First-principles data

| Formula | Space group | Theory | Result |
|---|---|---|---|
| triclinic C₁₇H₂₂B₁₀ | P-1 | PET-OMat-S+D3(BJ) (machine-learned potential) | unit cell volume (98 atoms) 891.0 Å³ |
| tetragonal ordered Cd₀.₈Zn₀.₂O | I4 | hybrid DFT (HSE06) | volume of the conventional unit cell (20 atoms) 248.6 Å³ |
| tetragonal HgNa₅F₈ | I-4 | DFT (r2SCAN) | volume of the unit cell (28 atoms) 335.2 Å³ |
| orthorhombic ZnOs₂La₂ | Immm | DFT (r2SCAN) | unit-cell volume 225.5 Å³; number of atoms in the cell 10 |
| ZrGa2 | Imma | DFT (r2SCAN) | unit cell volume 209.0 Å³; number of atoms in the cell 12; volume per atom 17.42 Å³ |
| orthorhombic calcium iridate | Cmcm | PBE0 | unit cell volume (20 atoms) 225.2 Å³ |
| tetragonal CoZrGeH | P4/nmm | DFT (r2SCAN) | conventional cell volume (Z = 2) 96.00 Å³ |
| tetragonal SnPb₄Te₅ | I4/mmm | PET-OMAD-S (machine-learned potential) | unit-cell volume 659.5 Å³; number of formula units Z 2 |
| cubic AuPAs | P2₁3 | DFT-PBEsol | volume of the unit cell 223.0 Å³; number of formula units Z 4 |
| tetragonal AgKC₂ | P4₂/mmc | DFT (r2SCAN) | unit-cell volume 197.8 Å³; number of formula units Z 2 |
| rhombohedral NbWCSi | R3m | DFT-PBEsol | unit cell volume (hexagonal axes, Z = 3) 160.8 Å³ |
| trigonal AlZr₃CN | P-3m1 | r2SCAN+SOC | cell volume 185.5 Å³; number of formula units Z 2 |
| tetragonal CuYSbO | P4/nmm | DFT (r2SCAN) | unit cell volume (Z = 2) 149.1 Å³; volume per atom 18.64 Å³ |
| orthorhombic SnPb₂STeSe | Cmcm | DFT-PBEsol | unit cell volume (24 atoms) 689.0 Å³; volume per atom 28.71 Å³ |
| zavaritskite (bismuth oxide fluoride) | - | DFT (r2SCAN) | cell volume V (6 atoms) 87.12 Å³ |
| trigonal Au₂YCaGe₂ | P-3m1 | DFT-PBEsol | unit cell volume (6 atoms) 125.4 Å³; volume per atom 20.91 Å³ |
| tetragonal Ni₂Mo₃Nb₃ | P4mm | hybrid DFT (HSE06) | unit cell volume (8 atoms) 121.1 Å³ |
| tetragonal ordered Ga₂Si₀.₅Ge₀.₅S | I-4 | DFT (r2SCAN) | unit-cell volume (16 atoms) 348.6 Å³ |
| trigonal titania | P3₁21 | Buckingham (force field) | unit-cell volume (Z = 3) 192.6 Å³ |
| HP-bismuth trioxide | - | DFT (LDA) | unit-cell volume 305.5 Å³; number of atoms in the cell 20; volume per atom 15.28 Å³ |
| ScHf2As3 | C2/m | DFT (r2SCAN) | volume of the unit cell 491.8 Å³; number of formula units Z 4 |
| monoclinic AlCu₂Ti | P2/m | DFT-PBEsol | unit-cell volume (4 atoms) 54.85 Å³; volume per atom 13.71 Å³ |
| triclinic Cs₈Sb₂O₉ | P-1 | DFT (r2SCAN) | conventional cell volume (Z = 1) 511.3 Å³; volume per atom 26.91 Å³ |
| tetragonal Li₅PS | P4/mmm | DFT (r2SCAN) | unit cell volume 98.90 Å³; number of formula units Z 1 |